Ca3Cu6As3Sb2P in P31m by HSE06 hybrid DFT → density of states within about 0.4 eV of the Fermi level 0.425 states/eV per atom
AsCa2Rh3 in R-3m, neutral interstitial hydrogen, 24-site supercell by rev-vdW-DF2 → density of states within about 0.4 eV of the Fermi level 0.521 states/eV per atom
PtTe in R-3m, zinc-for-platinum substitution, substitution level 1/14 by rVV10 → density of states within about 0.4 eV of the Fermi level 0.509 states/eV per atom
C2GeSi2Sn5 in Cm by DFT (PBEsol) → density of states within about 0.4 eV of the Fermi level 0.096 states/eV per atom, highest zone-centre vibration of the computed cell 603.6 cm⁻¹, energy of mixing from Sn5GeSi4 and Sn5GeC4 in the Imm2 structure 59.80 meV/atom
Al6Ga2N5P3 in Cm, germanium-for-phosphorus substitution (site 1 of 3), substitution level 1/9 by DFT (PBEsol) → density of states within about 0.4 eV of the Fermi level 0.135 states/eV per atom
BiCu3Se4 in I-42m, zirconium-for-bismuth substitution, substitution level 1/4 by r2SCAN meta-GGA → density of states within about 0.4 eV of the Fermi level 0.571 states/eV per atom
InMg4Pd3 in P4/mmm, thallium-for-indium substitution, 25% Tl substitution by HSE06 hybrid DFT → density of states within about 0.4 eV of the Fermi level 0.288 states/eV per atom
CuNi2PtTi8 in I4/mmm by r2SCAN meta-GGA → density of states within about 0.4 eV of the Fermi level 0.769 states/eV per atom, shear modulus (Hill average) 60.61 GPa, Young's modulus (Hill average) 160.5 GPa, energy of mixing from Ti4NiPt and Ti4CuNi in the P4/mmm structure -7.668 meV/atom, Poisson's ratio (Hill average) 0.324, longitudinal speed of sound in a polycrystal 5.773 km/s
Y3InN2 in P63/mmc, neutral Y interstitial, 36-atom cell by DFT-LDA → density of states within about 0.4 eV of the Fermi level 0.365 states/eV per atom
CaCuPtGe2 in I-4m2, Sr substituting for Ca, 1 in 5 by r²SCAN+D3(BJ)-ATM → density of states within about 0.4 eV of the Fermi level 0.420 states/eV per atom
HfNb2S8Ta, 2D sheet by r2SCAN meta-GGA → density of states within about 0.4 eV of the Fermi level 0.371 states/eV per atom
Co3Ti5 in P4/mmm, palladium-for-cobalt substitution (13-fold site), substitution level 1/12 by r2SCAN meta-GGA → density of states within about 0.4 eV of the Fermi level 0.767 states/eV per atom, spin polarisation near the Fermi level 16.52 %, net spin moment of the cell 7.349 μB, largest spin moment on one atom 1.423 μB